Computed values

compound & space group & method & estimated depth of Ce³⁺'s 5d level below the conduction band [eV] \\
\hline
LuGdCaO4 & Imma & PBEsol, at the ground state's structure & 0.13 \\